| formula | space group | theory | result |
|---|---|---|---|
| Li2Ca3Pr3Zn4 | #123 | r2SCAN | volume of the conventional unit cell (Z = 1) 325.0 Å³ |
| TlBiS2 | R-3m | SevenNet-l3i5 (machine-learned potential) | volume of the conventional unit cell (hexagonal axes, 12 atoms) 334.1 Å³; volume per atom 27.84 Å³ |
| La4Rh4InPb | #12 | r2SCAN | volume of the conventional unit cell (20 atoms) 475.6 Å³ |
| La3ZnCd | #63 | PBEsol | volume of the conventional unit cell 559.8 Å³; number of formula units Z 4 |
| PbCl2-type BaBrCl | - | r²SCAN+D3 | volume of the conventional unit cell 372.1 Å³; number of atoms in the cell 12; volume per atom 31.01 Å³ |
| Rb3Dy3TeS8 | R-3m | r²SCAN+rVV10 | volume of the conventional unit cell (hexagonal axes) 1274 Å³; number of atoms in the cell 45 |
| CsKNa2Mg4Bi4 | #107 | LDA | volume of the conventional unit cell 762.2 Å³; number of formula units Z 2; volume per atom 31.76 Å³ |
| ordered Hg0.5Cd0.5Se | #115 | r²SCAN+rVV10 | volume of the conventional unit cell 114.8 Å³; number of atoms in the cell 4; volume per atom 28.69 Å³ |
| Sr4In2C | #141 | r2SCAN | volume of the conventional unit cell (Z = 4) 898.9 Å³ |
| Ti2NbRu3 | #123 | r2SCAN | volume of the conventional unit cell 89.04 Å³; number of formula units Z 1 |
| rock-salt AlN | - | PBE | volume of the conventional unit cell 67.38 Å³; number of atoms in the cell 8 |
| BaSrTi2O6 | #225 | PBE | volume of the conventional unit cell (40 atoms) 506.0 Å³ |
| ZnTe | #181 | PBEsol | volume of the conventional unit cell (Z = 3) 150.7 Å³; volume per atom 25.11 Å³ |
| Cu2CoAl | #164 | r2SCAN | volume of the conventional unit cell (Z = 1) 48.80 Å³; volume per atom 12.20 Å³ |
| WC-type VN | #187 | BLYP | volume of the conventional unit cell (Z = 1) 18.00 Å³ |
| Li2SrSnS4 | #121 | optB88-vdW | volume of the conventional unit cell (16 atoms) 360.2 Å³ |
| ordered Mg0.25Zn0.75Po | #215 | r²SCAN+rVV10 | volume of the conventional unit cell 259.2 Å³; number of atoms in the cell 8; volume per atom 32.40 Å³ |
| AgSn2Bi | #63 | PBEsol | volume of the conventional unit cell 400.1 Å³; number of formula units Z 4; volume per atom 25.01 Å³ |
| NaSrBiSe3 | #11 | r²SCAN+rVV10 | volume of the conventional unit cell 335.6 Å³; number of atoms in the cell 12 |
| Hf4ZnAlC2 | #187 | r2SCAN | volume of the conventional unit cell 131.4 Å³; number of atoms in the cell 8 |
| In4SnSe4 | #205 | r²SCAN+rVV10 | volume of the conventional unit cell 2084 Å³; number of atoms in the cell 72 |
| V9Nb4 | R-3m | PBEsol | volume of the conventional unit cell (hexagonal axes) 571.0 Å³; number of atoms in the cell 39 |
| tetradymite-type Sb2Te2Se | R-3m | LAK | volume of the conventional unit cell (hexagonal axes) 515.4 Å³; number of atoms in the cell 15; volume per atom 34.36 Å³ |
| BaSrBiSbO6 | #146 | r2SCAN | volume of the conventional unit cell (hexagonal axes) 458.6 Å³; number of atoms in the cell 30; volume per atom 15.29 Å³ |